Simulation summary

With r2SCAN+rVV10, we obtain for monolayer WSe2 on Ga(010) a unrelaxed work of separation of 0.418 J/m², a spacing of 2.997 Å and a work function of the contact of 4.723 eV. With r2SCAN+rVV10, we obtain for the Nb$_2$CS$_2$/ML BiOI contact a unrelaxed work of separation of 0.262 J/m², a work function of the contact of 5.787 eV and a change of vacuum level on adding the sheet of -0.144 eV.